Simulation summary

Q: What does DFT-r2SCAN give for Y8C3OS4 in R-3m?
A: The unit-cell volume (hexagonal axes) is 889.4 Å³ and the number of atoms in the cell is 48.

Task: estimate the DFT-r2SCAN result for Hf2CrCo20B6 in Fm-3m.
Answer: unit-cell volume (Z = 4) 1174 Å³

Task: estimate the DFT-HSE06 result for TiGe2O6 in P42/mnm.
Answer: unit cell volume 173.3 Å³ and number of formula units Z 2

Task: estimate the DFT-r2SCAN result for BaCu2O4 in I41/a.
Answer: volume of the unit cell (28 atoms) 371.8 Å³ and volume per atom 13.28 Å³

Q: What does DFT-HSE06 give for ZnGeAs2 in Pna21?
A: The volume of the unit cell is 364.6 Å³, the number of atoms in the cell is 16 and the volume per atom is 22.79 Å³.

Task: estimate the DFT-PBEsol result for FeCuNi5 in Imm2.
Answer: unit cell volume 148.8 Å³ and number of formula units Z 2

Task: estimate the r2SCAN+D3(BJ) result for Nb2VS6 in Cm.
Answer: conventional cell volume 342.0 Å³ and number of formula units Z 2

Q: What does DFT-PBE give for hcp Ta in P63/mmc?
A: The unit cell volume is 37.49 Å³ and the number of atoms in the cell is 2.

Task: estimate the MACE-MPA-0 (machine-learned potential) result for BaSnZr2O6 in P4/mmm.
Answer: unit cell volume (10 atoms) 150.8 Å³

Q: What does PET-OMat-S (machine-learned potential) give for CoAg in P63/mmc?
A: The volume of the unit cell (Z = 2) is 58.13 Å³.

Q: What does Tersoff (force field) give for SiGe in P3m1?
A: The unit cell volume is 255.3 Å³ and the number of atoms in the cell is 12.

Task: estimate the SevenNet-l3i5 (machine-learned potential) result for SrIn2SnO6 in R3.
Answer: unit cell volume (hexagonal axes) 425.6 Å³, number of formula units Z 3 and volume per atom 14.19 Å³

Task: estimate the HSE06+D3 result for UO2I2 in Cmmm.
Answer: unit cell volume (10 atoms) 295.9 Å³

Task: estimate the DFT-PBEsol result for Hf5BN4 in I4/m.
Answer: conventional cell volume (20 atoms) 236.5 Å³ and volume per atom 11.82 Å³

Q: What does DFT-r2SCAN give for BaSc2F8 in Fm-3m?
A: The cell volume V is 1183 Å³ and the number of formula units Z is 4.

Task: estimate the r2SCAN+rVV10 result for Sr2Mg12Mn4Rh9Pd8 in R3m.
Answer: unit-cell volume (hexagonal axes) 1716 Å³ and number of formula units Z 3